Simulation summary

HSE06 run on orthorhombic Lu2AlSi2 (Immm), on the lattice of Hf2AlSi2 finished: calculated electronic band gap = 0.00 eV
PBEsol + spin-orbit coupling run on LaPdSn (P-62m) finished: temperature coefficient of resistance (TCR) at room temperature = 0.34 % per K, 77 K resistivity = 9.5 μΩ·cm, electrical resistivity ρ at room temperature of a 8 nm wire oriented along the most favourable of the three axes = 38 μΩ·cm, electronic mean free path λ at room temperature weighted by contribution to the current = 12 nm, Drude scattering time τ at room temperature = 25 fs, electronic thermal conductivity LσT at room temperature (Wiedemann–Franz) = 16 W/m-K
Boltzmann equation in r2SCAN run on BeHgSi2As4 (I-4) finished: anisotropy factor κ_lat(max)/κ_lat(min) at room temperature from the BTE with the r2SCAN meta-GGA = 1.27, worst-direction phonon thermal conductivity kph at room temperature (Boltzmann transport, r2SCAN) = 7.68 W/m-K, mean fractional phonon linewidth ⟨Γ/ω⟩ at room temperature from r²SCAN = 0.8 %, direction-averaged lattice contribution to the thermal conductivity at room temperature from Boltzmann transport theory at the r2SCAN level = 9.04 W/m-K
r2SCAN+U+rVV10 run on monoclinic Ti2I3Cl3 (Pm) finished: E_form = -1.38 eV/atom
PBEsol run on Au2CuSn3 (P6322) (remark: without LO-TO splitting) finished: highest phonon wavenumber at q = 0 (without LO–TO splitting) = 201 cm^-1
r2SCAN+rVV10 with HSE06 band edges run on WO3 (001)/CaO2 (001) interface finished: valence band discontinuity ΔEv (positive if higher in the film) = -1.13 eV, conduction band discontinuity ΔEc (positive if higher in the film) = -4.57 eV
HSE06+D3 run on monoclinic Ti16Os3Cu3Te2 (C2/m) finished: crystal density = 8.20 g/cc, formation energy with respect to competing phases = 120 meV atom⁻¹
r2SCAN run on orthorhombic LaNi2GaN (Cmcm) finished: N(EF) = 0.53 per eV per atom